Computed values

Formula  Space group  Functional  Result
trigonal GaB₂Sb₃  P3m1, #156  PBEsol  volume of the unit cell (6 atoms) 126.0 Å³
tetragonal Ra₃BaPt₂  P4̄m2, #115  r²SCAN  volume of the unit cell 242.0 Å³; number of formula units Z 1
cubic Sc₂MgHg  Fm3̄m, #225  r2SCAN+rVV10  volume of the unit cell 345.4 Å³; number of formula units Z 4
trigonal Al₂Ti₂SnGeSiO₁₃  P3, #143  r²SCAN  volume of the unit cell 228.6 Å³; number of formula units Z 1; volume per atom 11.43 Å³
TiTaN3  R3c  r²SCAN  volume of the unit cell (hexagonal axes) 330.3 Å³; number of formula units Z 6
hexagonal Ti₁₃In₃  P6̄m2, #187  r²SCAN  volume of the unit cell 287.8 Å³; number of atoms in the cell 16
tetragonal BaAu₃Sn  P4/nmm, #129  r²SCAN  volume of the unit cell 257.2 Å³; number of atoms in the cell 10
monoclinic BaIn₂ZrSe₆  C2/m, #12  r²SCAN  volume of the unit cell 629.0 Å³; number of atoms in the cell 20
La3Cd4  Immm  PBEsol  volume of the unit cell 375.8 Å³; number of atoms in the cell 14; volume per atom 26.84 Å³
triclinic Ca₆MnSc(BO₃)₆  P1̄, #2  r2SCAN+U  volume of the unit cell 349.1 Å³; number of formula units Z 1
Al4AsSb3  Amm2  PBE+D3(BJ)  volume of the unit cell 441.9 Å³; number of atoms in the cell 16
rhombohedral In₄AlAs₄Sb  R3m, #160  r²SCAN  volume of the unit cell (hexagonal axes) 859.5 Å³; number of formula units Z 3
monoclinic Cu₂HgSnTe₃S  Cm, #8  HSEsol  volume of the unit cell (16 atoms) 431.4 Å³
monoclinic rubidium tetrathiotungstate  C2/m, #12  r2SCAN+rVV10  volume of the unit cell 844.8 Å³; number of formula units Z 4; volume per atom 30.17 Å³
trigonal palladium thiophosphate  P3̄m1, #164  r2SCAN-L  volume of the unit cell 316.0 Å³; number of formula units Z 1
triclinic CaCuAuSn₂  P1, #1  r²SCAN  volume of the unit cell 456.7 Å³; number of atoms in the cell 20
orthorhombic YCoGa  Pnma, #62  r²SCAN  volume of the unit cell 218.3 Å³; number of formula units Z 4; volume per atom 18.19 Å³
tetragonal Li₂MgGeSe₄  I4̄, #82  r²SCAN  volume of the unit cell (Z = 2) 390.8 Å³
CaTb3Mn4O12  Pm  r²SCAN  volume of the unit cell 219.6 Å³; number of atoms in the cell 20
RbTlZnBr4  P21/m  r2SCAN+rVV10  volume of the unit cell 458.8 Å³; number of formula units Z 2
tetragonal TiCo₂Al  P4/mmm, #123  r²SCAN  volume of the unit cell (Z = 1) 49.44 Å³
NaRuO2  C2/m  r²SCAN  volume of the unit cell (8 atoms) 86.08 Å³
tetragonal YHfPd₂  P4/mmm, #123  r²SCAN  volume of the unit cell (Z = 1) 79.80 Å³; volume per atom 19.95 Å³
trigonal CaScCo₂Pb₂  P3̄m1, #164  PBEsol  volume of the unit cell (Z = 1) 122.5 Å³